Calculated properties

Calculations on beta-OsP4 with r²SCAN yield a volume of the conventional unit cell of 235.1 Å³ and a number of atoms in the cell of 15.
Calculations on PuNiC2 (Amm2) with r²SCAN yield a volume of the unit cell (8 atoms) of 101.5 Å³.
With PBE+U, we obtain for EuCo9Ge2 (I41/amd) a unit cell volume (48 atoms) of 624.5 Å³ and a volume per atom of 13.01 Å³.
With MACE-MPA-0 (machine-learned potential), we obtain for SrTiO3 (R-3, #148) a unit cell volume (hexagonal axes, 30 atoms) of 406.6 Å³.